DFT-r2SCAN run on rhombohedral ReSiN2 (R-3m) finished: net magnetic moment = 0.00 μB/formula unit